Computed values

Sr<sub>2</sub>FeTaO<sub>6</sub> [P2<sub>1</sub>/c], at 300 K
functional: r²SCAN+U
frequency below which phonons contribute 50% of κ<sub>L</sub> in 100 nm grains: 116 1/cm
frequency below which phonons contribute 90% of κ<sub>L</sub> in 100 nm grains: 348 1/cm

Ba<sub>2</sub>MgPd<sub>4</sub>Sb<sub>3</sub> [P-4m2], 121Sb Mössbauer parameters
functional: r2SCAN meta-GGA
mean isomer shift δ with respect to InSb: 1.20 mm/s

ScRh<sub>4</sub>Zn<sub>3</sub> [R-3m]
functional: r2SCAN meta-GGA
C11: 290 GPa
C12: 135 GPa
C13: 117 GPa
C33: 314 GPa
C44: 64.9 GPa
C14: -17.8 GPa

Hf2ON2 [P1], N vacancy, site 1a at 0.98 0.2 0.92, in the growth that favours it most
functional: r²SCAN with HSE06 band edges
remark: further charges may be stable
energy of formation for net charge +3 with the electron chemical potential at the VBM: -3.19 eV
energy of formation for net charge +2 with the electron chemical potential at the VBM: -1.94 eV

Na3Sc2MoO6 [C2/m]
functional: r²SCAN+U
average Bader volume of Na: 7.8 Å3
average Bader volume of Sc: 8.3 Å3
average Bader volume of Mo: 12.9 Å3
average Bader volume of O: 14.5 Å3

a-Zr<sub>0.39</sub>Te<sub>0.61</sub>O<sub>2</sub>
functional: r²SCAN+rVV10
remark: a learned potential made the glass
mass density ρ<sub>m</sub>: 5.246 g/cc
Young modulus: 55.506 GPa
mean cation coordination number: 4.855
average bond length: 2.040 angstrom
formation energy: -2.082 eV/atom

GaS<sub>2</sub> [P-1]
functional: r²SCAN+D4
formation energy: -0.56 eV/atom

Ba<sub>4</sub>O<sub>3</sub> [R-3m]
functional: r²SCAN+rVV10
unscreened Drude ħω_p: 2.41 eV
minimum unscreened plasma energy over polarizations: 1.63 eV
lowest plasmon excitation energy: 1.96 eV
transparency window width above the plasmon energy: 1.78 eV
absorptance averaged over the solar spectrum in the opaque limit: 64 %
luminous transmittance of a 10 nm thick film: 84 %

Na2CoPd2O6 [C2/m]
functional: HSE06 hybrid DFT
calculated band-gap energy: 2.16 eV

C<sub>10</sub>H<sub>10</sub>Cl<sub>3</sub>MnN<sub>2</sub>O [P-1]
functional: HSE06 hybrid DFT
calculated E<sub>g</sub> (direct): 2.57 eV

CaMn<sub>2</sub>F<sub>10</sub> [C2]
functional: r²SCAN+U
nearest-neighbour bond length d(Mn–F): 1.73 angstrom
nearest-neighbour bond length d(Ca–F): 2.23 angstrom

WO2Br2 [Cc]
functional: HSE06 hybrid DFT
calculated E<sub>g</sub> (direct): 2.01 eV
calculated SOC-corrected band gap: 1.82 eV
calculated direct band gap with SOC: 1.82 eV

Sr<sub>4</sub>GaGe<sub>3</sub> [Pmm2]
functional: r2SCAN meta-GGA
principal EFG component V<sub>zz</sub> at the Ga site: 2.47 ×10²¹ V/m²
Ga-site field-gradient asymmetry parameter: 0.32
abs(C<sub>Q</sub>) for Ga: 10.2 MHz
maximum gallium nuclear quadrupole resonance (NQR) frequency: 5.19 MHz

Ti4Co2Ge3 [Amm2]
functional: r2SCAN meta-GGA
volume per atom: 14.6 Å³ per atom

Y<sub>3</sub>ScAg<sub>4</sub> [P4/mmm], (001) surface, Y-terminated, with Ag beneath
functional: r2SCAN meta-GGA
workfunction: 3.39 eV

Sr4MgS5 [I4/mmm]
functional: SOGGA11
calculated E<sub>g</sub>^dir: 2.431 eV

ordered Rb<sub>1.5</sub>K<sub>0.5</sub>F<sub>3</sub> [C2/m]
functional: HSE06 hybrid DFT
calculated band-gap energy: 2.96 eV

cubic LaN (100) deposited on orthorhombic MoO<sub>3</sub> (100)
functional: r²SCAN+rVV10 with HSE06 band edges
valence band step from MoO<sub>3</sub> to LaN: 2.48 eV
conduction band step from MoO<sub>3</sub> to LaN: -0.0819 eV

Li<sub>2</sub>La<sub>2</sub>Si<sub>3</sub> [Cmcm], n-type carriers
functional: HSE06 + spin-orbit coupling
absolute Seebeck coefficient S(T = 300 K) at doping level N = 1e+18 cm⁻³: -14 uV/K
absolute Seebeck coefficient S(T = 300 K) at doping level N = 1e+19 cm⁻³: -15 uV/K
absolute Seebeck coefficient S(T = 300 K) at doping level N = 1e+20 cm⁻³: -23 uV/K
absolute Seebeck coefficient S(T = 300 K) at doping level N = 1e+21 cm⁻³: -28 uV/K

polar orthorhombic HfO<sub>2</sub>, Fe<sub>i</sub> migration, charge state +3, unpaired electrons: 1
functional: r2SCAN meta-GGA
remark: If the spin changes on the way, to 5 unpaired electrons, the barrier in r2SCAN could be as low as 2.20 eV; If the spin changes on the way, to 5 unpaired electrons, the barrier in HSE06 could be as low as 2.04 eV; If the spin changes on the way, to 3 unpaired electrons, the barrier in r2SCAN in the smaller cell could be as low as 2.30 eV
ΔE<sub>m</sub> ([0 0 1] direction): 3.11 eV
upper bound to the energy barrier for 2D migration in the (0 1 0) plane: 3.51 eV

B2 TiRu
functional: r2SCAN meta-GGA
first moment of the normalized titanium partial phonon density of states: 248 1/cm
first moment of the normalized ruthenium partial phonon density of states: 190 1/cm

Hf<sub>5</sub>RuZn<sub>4</sub> [P4/mmm]
functional: DFT (PBEsol)
isotropic shear modulus μ (Hill approximation): 56.50 GPa
Young's modulus (Voigt–Reuss–Hill average): 149.4 GPa
elastic stiffness c11: 188.4 GPa
elastic stiffness c12: 121.0 GPa
elastic stiffness c13: 117.7 GPa

Hg5S3Te2 [I-4m2]
functional: DFT (PBEsol)
lowest optical phonon frequency at Γ (imaginary shown as negative): 11.33 1/cm

La<sub>6</sub>MoO<sub>12</sub> [R-3], molybdenum monovacancy
functional: r²SCAN with HSE06 band edges
no. of unpaired electrons for defect charge +4: 0.00
no. of unpaired electrons for defect charge +2: 2
no. of unpaired electrons for defect charge +1: 1
no. of unpaired electrons for defect charge 0: 2
no. of unpaired electrons for defect charge -2: 0.00
no. of unpaired electrons for defect charge -3: 1

LaY<sub>7</sub>O<sub>12</sub> [C2/c], yttrium monovacancy, site 4e at 0 0.72 0.25
functional: r²SCAN with HSE06 band edges
remark: further charges may be stable
ZPL energy for electron capture by the -2 charge state: 3.75 eV
relaxation energy for electron capture in charge state -2: 1.21 eV
average phonon energy ⟨ħω⟩ for electron trapping at a defect of charge -2: 46 meV
Huang–Rhys factor S (lower bound, electron capture, q = -2): 26.2
classical electron capture barrier for charge state -2: 1.33 eV
luminescence peak if a centre of charge -2 captures an electron radiatively: 2.54 eV

Sr<sub>2</sub>ZnTe<sub>2</sub>F<sub>2</sub> [P-4m2], n-type carriers
functional: r²SCAN + spin-orbit coupling
absolute Seebeck coefficient S(T = 600 K) at doping level N = 1e+18 cm⁻³: -443 uV/K
absolute Seebeck coefficient S(T = 600 K) at doping level N = 1e+19 cm⁻³: -254 uV/K
absolute Seebeck coefficient S(T = 600 K) at doping level N = 1e+20 cm⁻³: -131 uV/K
absolute Seebeck coefficient S(T = 600 K) at doping level N = 1e+21 cm⁻³: -114 uV/K

Cd2Zn2TeSe3 [C2]
functional: r²SCANh
calculated band-gap energy: 1.82 eV

Sr<sub>2</sub>Pt<sub>4</sub>AgZn<sub>3</sub> [P-4m2]
functional: r2SCAN meta-GGA
electronic DOS at the Fermi energy: 0.20 per eV per atom

AgBiS<sub>2</sub> [R-3m], bismuth monovacancy, in the growth that favours it most
functional: r²SCAN with HSE06 band edges
ΔH<sub>f</sub> (E<sub>F</sub> = E<sub>VBM</sub> + E<sub>g</sub>/2): 0.23 eV

MgCoNi [Amm2], (001) surface
functional: r2SCAN meta-GGA
γ<sub>surf</sub>: 1.64 J m⁻²

Sc5Rh [C2/m]
functional: r2SCAN meta-GGA
logarithmic volume derivative of the magnetic moment: 0.46
hydrostatic bulk modulus: 67.6 GPa

dolomite CaMg(CO3)2 [R-3], O vacancy, in the growth that favours it most
functional: r²SCAN with HSE06 band edges
energy of formation for net charge +2 with the electron chemical potential at the VBM: -2.51 eV
energy of formation for net charge +1 with the electron chemical potential at the VBM: -0.24 eV
energy of formation for net charge 0 with the electron chemical potential at the VBM: 2.48 eV
energy of formation for net charge -1 with the electron chemical potential at the VBM: 8.34 eV
energy of formation for net charge -2 with the electron chemical potential at the VBM: 15.46 eV